Formula & Space group & Case & Method & Remark & Result & expt. \\
\hline
Rh2IrCu & P4/mmm & - & r²SCAN & - & states at Fermi level with spin-orbit coupling 0.76 per eV per atom; cohesive energy with spin-orbit coupling 5.20 eV/atom & - \\
CrB-type nickel monoboride & - & - & r²SCAN & - & plasma energy (a) 4.3 eV; plasma energy (b) 5.2 eV; plasma energy (c) 5.7 eV & - \\
Sr3Cr2HfO9 & C2 & - & r²SCAN+U and HSE06 & signs depend on the cell's orientation & piezoelectric stress coefficient (e34) -0.19 C/m²; piezoelectric stress coefficient (e36) 0.27 C/m² & - \\
La2PdAu3Sn4 & P-4m2 & - & r²SCAN & - & interband ε2 (0.5 eV) 55; interband ε2 (0.75 eV) 30; interband ε2 (1 eV) 21; interband ε2 (1.25 eV) 19; interband ε2 (1.5 eV) 26; interband ε2 (2 eV) 19 & - \\
Ca3Al & P4/mmm & cell parameters taken from Ca3Mg & HISS & doubtful & density of states within about 0.2 eV of the Fermi level 1.001 states/eV per atom & - \\
ordered Hf0.5Ti0.5Fe & P4/mmm & - & r²SCAN & - & density 10.02 g/cm³; energy above competing phases 79 meV/atom; cohesive energy 5.23 eV/atom; states at Fermi level 0.18 per eV per atom & - \\
amorphous HfO2-Nb2O5-SiO2 (molar ratio 73.5:20.5:6) & - & - & r²SCAN+rVV10 & a learned potential made the glass; this method failed its lab check; its conductivities tend to be low & Allen-Feldman thermal conductivity (600 K) 0.899 W/(m K) & - \\
Ca3CdO4 & C2/m & - & r²SCAN & - & computed least direct gap 3.61 eV & - \\
BaSr2Ag3O6 & C2/m & - & rSCAN & doubtful: it includes the strain energy of another functional's geometry & energy of formation -1.7 eV/atom & - \\
K3CuP2S7 & P21/c & - & HSE & - & computed band gap 3.4 eV & - \\
ZnMoO4 (zinc molybdate) & I41/a & at 8 gigapascals & TM & - & computed smallest direct gap 1.626 eV & ZnMoO4 (wolframite, P2/c) at ambient pressure: band gap 3.22 eV \\
PbF2 & Fm-3m & holes & HSE06 with spin–orbit coupling & - & Seebeck coefficient at 300 K (doping 1e+18 per cm³) 848 μV/K; Seebeck coefficient at 300 K (doping 1e+19 per cm³) 649 μV/K; Seebeck coefficient at 300 K (doping 1e+20 per cm³) 451 μV/K; Seebeck coefficient at 300 K (doping 1e+21 per cm³) 255 μV/K & - \\
amorphous Hf0.78La0.22O0.87N0.68 & - & - & r²SCAN & a learned potential made the glass & static dielectric constant 23.630 & - \\
LaRhPdSbAs & P4/nmm & - & r²SCAN & - & states at Fermi level with spin-orbit coupling 0.39 per eV per atom & - \\
ZnInGaO4 (indium gallium zinc oxide) & R3m & Ti substituting for In (Ti_In) & DD-RSH-CAM & further charges may be stable & zero phonon line (hole capture at charge 0) 3.49 eV; relaxation energy (hole capture at charge 0) 1.24 eV; mean phonon energy (hole capture at charge 0) 68 meV; lower bound on the Huang Rhys factor (hole capture at charge 0) 18.2 & - \\
TlSbTeO6 & P312 & +2% biaxial strain in the (0001) plane & GGA-PBEsol & - & energy relative to the unstrained cell 9.168 meV/atom; mean in-plane stress, positive in tension 4.363 GPa & - \\
BaHfOS2 & P4/mmm & - & r²SCAN & - & r2SCAN gap without the coupling 1.53 eV & - \\
rock-salt ZnO & Fm-3m & at 300 K & r²SCAN & - & cubic forces at classical thermal displacements percent of harmonic 18; four phonon percent of heat carrying phonons scattering 19; tunnelling percent of conductivity 4 & - \\
HfTi4Ir & C2/m & - & r²SCAN & - & bulk modulus 141 GPa & - \\
NaCa2Al4(CO3)4(OH)8Cl & P4/nmm & - & r²SCAN+rVV10 & - & field gradient Vzz (C) 2.88 ×10²¹ V/m²; field gradient's asymmetry (C) 0.38; field gradient Vzz (Cl) 1.35 ×10²¹ V/m²; field gradient's asymmetry (Cl) 0.00; quadrupole coupling size (Cl) 2.68 MHz; highest NQR line (Cl) 1.34 MHz & - \\
LaAu2ZnGa & I-4m2 & (100) surface, 8.6 Å film & r²SCAN & - & work function 3.8 eV & - \\
Y2InGe & P21/m & - & r²SCAN & - & absorption of a small sphere in water (400 to 700 nm) 14 μm²/μm³; absorption of a small sphere in water (700 to 1350 nm) 8.0 μm²/μm³ & - \\
LiGeTaO5 & P21/c & at a temperature of 600 K & r²SCAN & - & median free path (heat carriers) 13 nm; median speed (heat carriers) 2.8 km/s; median lifetime (heat carriers) 3.9 ps & - \\
Ba2Au3In4Ga & P-4m2 & - & r²SCAN & - & nearest neighbours (Au–In) 2.76 Å; nearest neighbours (In–Ga) 2.80 Å; nearest neighbours (Ba–Au) 3.66 Å & - \\